r2SCAN run on U₂IrZn₃ (space group No. 194) finished: ΔEf = -0.4 eV/atom
r2SCAN run on Sr6Si2O (space group P21/c) finished: splitting of the top two valence bands = 0.00 eV